Calculated properties

- Rb2Pd(NO2)2Cl2 (space group Cmce, No. 64): r2SCAN convex hull distance ΔE_hull 48 meV/atom, cohesive energy 3.67 eV atom⁻¹, crystal density 3.25 g/cm^3
- CsBrF2 (space group Pnma, No. 62): r2SCAN convex hull distance ΔE_hull 10 meV/atom, cohesive energy 2.83 eV atom⁻¹, crystal density 3.82 g/cm^3
- Rb2OsCl4F2 (space group I4/mmm, No. 139): r²SCAN+rVV10 convex hull distance ΔE_hull 7 meV/atom, cohesive energy 3.78 eV atom⁻¹, crystal density 4.08 g/cm^3, formation enthalpy with spin-orbit coupling -1.854 eV atom⁻¹
- α-Mg2V2O7 (space group P21/c): r2SCAN convex hull distance ΔE_hull 0.0 meV/atom, cohesive energy 5.75 eV atom⁻¹, crystal density 3.39 g/cm^3 [experimental value: Mg2V2O7 (triclinic, P-1): density 3.1 g/cm³]
- RbPaTe3 (space group P63/mmc, No. 194): r²SCAN+rVV10 convex hull distance ΔE_hull 56 meV/atom, cohesive energy 4.11 eV atom⁻¹, crystal density 5.66 g/cm^3, formation enthalpy with spin-orbit coupling -1.088 eV atom⁻¹
- BaUCuAs3 (space group Cmcm): r²SCAN+rVV10 convex hull distance ΔE_hull 40 meV/atom, cohesive energy 4.46 eV atom⁻¹, crystal density 7.38 g/cm^3, formation enthalpy with spin-orbit coupling -0.896 eV atom⁻¹
- K3CdCl5 (space group I4/mcm): r²SCAN+rVV10 convex hull distance ΔE_hull 61 meV/atom, cohesive energy 3.16 eV atom⁻¹, crystal density 2.70 g/cm^3
- RbLiMo3O10 (space group Pnma, No. 62): r2SCAN convex hull distance ΔE_hull 0.0 meV/atom, cohesive energy 5.37 eV atom⁻¹, crystal density 4.02 g/cm^3
- Cu2ReCl6 (space group R-3, No. 148): r²SCAN+rVV10 convex hull distance ΔE_hull 26 meV/atom, cohesive energy 3.48 eV atom⁻¹, crystal density 4.59 g/cm^3, formation enthalpy with spin-orbit coupling -0.790 eV atom⁻¹
- K4Ti4OBr12 (space group C2/m, No. 12): r²SCAN+U+rVV10 convex hull distance ΔE_hull 0.0 meV/atom, crystal density 3.63 g/cm^3
- BaPbO2 (space group P21/c, No. 14): r2SCAN convex hull distance ΔE_hull 33 meV/atom, cohesive energy 4.70 eV atom⁻¹, crystal density 7.73 g/cm^3, formation enthalpy with spin-orbit coupling -2.014 eV atom⁻¹
- Sr2CaZn (space group P4/mmm, No. 123): r2SCAN convex hull distance ΔE_hull 39 meV/atom, crystal density 2.99 g/cm^3